Calculated properties

Formula; Symmetry; Case; Functional; Remark; Result; experiment
HfTiN₂ (hafnium titanium nitride); I4₁/amd; on the lattice of HfZrN2; PBEsol+DMFT; -; Sommerfeld coefficient γ 5.240 mJ/(mol K²); -
CeIrAlH2; P63/mmc; -; DFT (r2SCAN); -; "energy above the hull (EAH) 76 meV per atom; cohesive energy 4.62 eV atom⁻¹; total DOS at the Fermi energy 0.42 per eV per atom; unrenormalized Sommerfeld coefficient γ0 4.95 mJ/(mol K²); mass per unit volume 8.60 g/cm^3; formation energy with SOC -0.743 eV atom⁻¹"; -
CsMg₄Mn₆O₁₅ (cesium magnesium manganese oxide); Im-3m; -; r²SCAN+U; -; "energy above the hull (EAH) 0.0 meV per atom; total DOS at the Fermi energy 0.04 per eV per atom; unrenormalized Sommerfeld coefficient γ0 2.9 mJ/(mol K²); mass per unit volume 4.61 g/cm^3"; -
TaNi₅Te₂ (tantalum nickel telluride); I4/mmm; -; r²SCAN+rVV10, harmonic, at constant volume; -; Cv (r2SCAN, harmonic, T = 298 K) 186.4 J/(mol K); -
Lu-Ni-Sn compound Lu₂NiSn₆; Cmmm; -; DFT (r2SCAN); -; "energy above the hull (EAH) 1 meV per atom; cohesive energy 4.05 eV atom⁻¹; total DOS at the Fermi energy 0.31 per eV per atom; unrenormalized Sommerfeld coefficient γ0 6.66 mJ/(mol K²); mass per unit volume 8.86 g/cm^3; formation energy with SOC -0.392 eV atom⁻¹"; -
Ni-Al compound Ni₇Al; Fm-3m; -; DFT (r2SCAN); -; "energy above the hull (EAH) 23 meV per atom; cohesive energy 4.71 eV atom⁻¹; total DOS at the Fermi energy 1.03 per eV per atom; unrenormalized Sommerfeld coefficient γ0 19.36 mJ/(mol K²); mass per unit volume 8.45 g/cm^3"; -
Ba₈Y₄Cu₁₂O₂₇ (barium yttrium copper oxide); C2/m; -; DFT (r2SCAN); -; "energy above the hull (EAH) 9 meV per atom; cohesive energy 5.14 eV atom⁻¹; total DOS at the Fermi energy 0.14 per eV per atom; unrenormalized Sommerfeld coefficient γ0 16.8 mJ/(mol K²); mass per unit volume 6.33 g/cm^3"; -
Mg-Zr-Mo compound MgZr₂Mo; P4/mmm; (110)-oriented surface, 4.8 Å film; PBEsol+DMFT; -; Sommerfeld coefficient γ 12.160 mJ/(mol K²); -
LuZrSb (lutetium zirconium antimonide); I4/mmm; -; DFT (r2SCAN); -; "energy above the hull (EAH) 12 meV per atom; cohesive energy 5.03 eV atom⁻¹; total DOS at the Fermi energy 0.89 per eV per atom; unrenormalized Sommerfeld coefficient γ0 6.30 mJ/(mol K²); mass per unit volume 8.81 g/cm^3; formation energy with SOC -0.838 eV atom⁻¹"; -
Ta-Rh-Ga compound Ta₂RhGa₃; P6₃/mmc; -; DFT (r2SCAN); -; "energy above the hull (EAH) 44 meV per atom; cohesive energy 5.42 eV atom⁻¹; total DOS at the Fermi energy 0.51 per eV per atom; unrenormalized Sommerfeld coefficient γ0 7.14 mJ/(mol K²); mass per unit volume 12.38 g/cm^3; formation energy with SOC -0.440 eV atom⁻¹"; -
ScCo₂C (scandium cobalt carbide); P6₂22; -1.2% uniaxial strain along [1-100]; PBEsol+DMFT; -; Sommerfeld coefficient γ 9.660 mJ/(mol K²); -
NaLiNb2O4; P-3m1; -; DFT (r2SCAN); -; "heat capacity at constant volume (50 K) 7.2 J/(mol K); heat capacity at constant volume (100 K) 42.4 J/(mol K); heat capacity at constant volume (200 K) 113.6 J/(mol K); heat capacity at constant volume (298 K) 150.4 J/(mol K); heat capacity at constant volume (600 K) 185.6 J/(mol K); heat capacity at constant volume (1000 K) 194.4 J/(mol K)"; -
TiNb₂AlC₃ (titanium niobium aluminum carbide); R3m; -; PBEsol+DMFT; -; Sommerfeld coefficient γ 16.016 mJ/(mol K²); -
Ni-Zn-Ga compound NiZnGa; Imma; -; PBEsol+DMFT; -; Sommerfeld coefficient γ 2.250 mJ/(mol K²); -
LaSi₂NbO₈; I-4m2; -; DFT (r2SCAN); -; "lowest zone-centre optic mode frequency (negative when imaginary) 92.46 1/cm; linear CTE α_avg (300 K) 3.050 ppm/°C; macroscopic Grüneisen parameter at 300 K 0.704; heat capacity at constant pressure (300 K) 206.2 J/(mol K); absolute entropy at 298.15 K 192.7 J/(mol K)"; -
Y₃Mg₃CuSi₂ (yttrium magnesium copper silicide); P-62m; -; DFT (r2SCAN); -; "energy above the hull (EAH) 0.0 meV per atom; cohesive energy 3.98 eV atom⁻¹; total DOS at the Fermi energy 0.21 per eV per atom; unrenormalized Sommerfeld coefficient γ0 4.50 mJ/(mol K²); mass per unit volume 3.99 g/cm^3"; -
Rh-Co compound Rh₂Co₃; I4/mmm; -; PBEsol+DMFT; -; Sommerfeld coefficient γ 62.30 mJ/(mol K²); -
YPt6Al; P4/mmm; -; DFT (r2SCAN); -; "energy above the hull (EAH) 19 meV per atom; cohesive energy 6.10 eV atom⁻¹; total DOS at the Fermi energy 0.68 per eV per atom; unrenormalized Sommerfeld coefficient γ0 12.80 mJ/(mol K²); mass per unit volume 16.71 g/cm^3; formation energy with SOC -0.840 eV atom⁻¹"; -
La2Ir2In; P4/mbm; -; DFT (r2SCAN); -; "energy above the hull (EAH) 77 meV per atom; cohesive energy 5.61 eV atom⁻¹; total DOS at the Fermi energy 0.45 per eV per atom; unrenormalized Sommerfeld coefficient γ0 5.35 mJ/(mol K²); mass per unit volume 10.84 g/cm^3; formation energy with SOC -0.683 eV atom⁻¹"; -
CdS (cadmium sulfide); P6₃mc; -; r²SCAN, quasi-harmonic to first order, at constant pressure, with the electrons' part, if any; -; r2SCAN-calculated heat capacity Cp at 300 K 46.4 J/(mol K); CdS (greenockite, P63mc): heat capacity = 47.29 J/(mol K) (298 K)
CuInTe₂ (copper indium telluride); Pmn2₁; -; r²SCAN+rVV10; -; "vibrational entropy at 50 K 34.0 J/(mol K); vibrational entropy at 100 K 78.0 J/(mol K); vibrational entropy at 200 K 138.4 J/(mol K); vibrational entropy at 298 K 176.4 J/(mol K); vibrational entropy at 600 K 244.8 J/(mol K); vibrational entropy at 1000 K 295.6 J/(mol K)"; CuInTe2 (I-42d): standard entropy = 180.8 J/(mol K) (298 K, integrated from measured Cp, low-temperature calorimetry)
a-Hf₀.₃₉Zr₀.₃₆La₀.₂₅O₁.₈₈; -; -; r²SCAN+rVV10; a learned potential made the glass; "S_vib(300 K) 2.54 k_B per atom; E_ZPE 63.5 meV per atom"; -
Nb-Rh-Sn compound NbRhSn; F-43m; -; DFT (r2SCAN); -; "heat capacity at constant volume (50 K) 17.4 J/(mol K); heat capacity at constant volume (100 K) 45.6 J/(mol K); heat capacity at constant volume (200 K) 65.4 J/(mol K); heat capacity at constant volume (298 K) 70.2 J/(mol K); heat capacity at constant volume (600 K) 73.8 J/(mol K); heat capacity at constant volume (1000 K) 74.4 J/(mol K)"; -
La-Ag-Al compound LaAg₈Al₄; I4/mcm; element: La; a learned potential, harmonic, at constant volume, without any electrons' part, on a structure that the potential relaxed and DFT didn't; -; lattice specific heat Cv at 298 K (harmonic phonons, ML potential) 308 J/(mol K); -
MoNi₄P (molybdenum nickel phosphide); P2₁/m; -; PET-OMat, harmonic, on a structure that the potential relaxed and DFT didn't; -; "ω_upper/ω_lower of the lowest phonon gap (MLIP, 1 if none) 1.13; zero-point vibrational energy (ZPVE) from a machine-learning interatomic potential 40.0 meV per atom; harmonic lattice entropy at 298 K from ML force field phonons 163.8 J/(mol K)"; -
FeInUSe3; Cmcm; -; r²SCAN+rVV10; -; "energy above the hull (EAH) 119 meV per atom; cohesive energy 4.48 eV atom⁻¹; total DOS at the Fermi energy 0.48 per eV per atom; unrenormalized Sommerfeld coefficient γ0 6.84 mJ/(mol K²); mass per unit volume 6.97 g/cm^3; formation energy with SOC -0.860 eV atom⁻¹"; -
Cd₃ZnS₄ (cadmium zinc sulfide); I-42m; -; r²SCAN, quasi-harmonic to first order, at constant pressure, with the electrons' part, if any; -; r2SCAN-calculated heat capacity Cp at 300 K 184.8 J/(mol K); -
W-Co-Ni compound WCo₃Ni₄; I4/mmm; -; PBEsol+DMFT; -; Sommerfeld coefficient γ 74.968 mJ/(mol K²); -
BaPr2CoS5; I4/mcm; -; DFT (r2SCAN); -; "vibrational entropy at 50 K 36.0 J/(mol K); vibrational entropy at 100 K 110.7 J/(mol K); vibrational entropy at 200 K 228.6 J/(mol K); vibrational entropy at 298 K 309.6 J/(mol K); vibrational entropy at 600 K 460.8 J/(mol K); vibrational entropy at 1000 K 574.2 J/(mol K)"; -
Ta-Mn-Fe compound Ta₆Mn₅Fe; Immm; -; DFT (r2SCAN); -; "energy above the hull (EAH) 21 meV per atom; cohesive energy 5.82 eV atom⁻¹; total DOS at the Fermi energy 0.45 per eV per atom; unrenormalized Sommerfeld coefficient γ0 12.8 mJ/(mol K²); mass per unit volume 13.87 g/cm^3; formation energy with SOC -0.117 eV atom⁻¹"; -
Ca2FeIr4Ge3; P-4m2; -; DFT (r2SCAN); -; "energy above the hull (EAH) 12 meV per atom; cohesive energy 5.53 eV atom⁻¹; total DOS at the Fermi energy 0.34 per eV per atom; unrenormalized Sommerfeld coefficient γ0 8.0 mJ/(mol K²); mass per unit volume 10.52 g/cm^3; formation energy with SOC -0.612 eV atom⁻¹"; -
La-Nb-Ga compound LaNb₂Ga₂; I4/mmm; -; DFT (r2SCAN); -; "energy above the hull (EAH) 118 meV per atom; cohesive energy 4.88 eV atom⁻¹; total DOS at the Fermi energy 1.01 per eV per atom; unrenormalized Sommerfeld coefficient γ0 11.90 mJ/(mol K²); mass per unit volume 7.31 g/cm^3"; -